First-principles data

When ordered Sr₀.₅Ca₀.₅Mg₃ (space group Amm2, no. 38) is calculated with r²SCAN (remark: elastically unstable), the C44 is -1.2 GPa, the C55 is 16.4 GPa and the C66 is 22.3 GPa.
When AlGaPt₂Sr (space group I4̄m2, no. 119) is calculated with r²SCAN, the C11 is 132 GPa, the C12 is 74.0 GPa, the C13 is 87.1 GPa, the C33 is 137 GPa, the C44 is 39.7 GPa and the C66 is 21.5 GPa.
We ran r2SCAN+rVV10 on C10H8Cl2HgN2S2 (space group C2/c) and found that its C44 is 12.8 GPa, its C55 is 3.2 GPa, its C66 is 1.0 GPa, its C15 is 1.0 GPa, its C25 is -0.4 GPa and its C35 is 2.8 GPa.
When IrPt₃O₈ (space group P6₃mc, no. 186) is calculated with r²SCAN, the C11 is 279 GPa, the C12 is 131 GPa, the C13 is 103 GPa, the C33 is 165 GPa and the C44 is 57.8 GPa.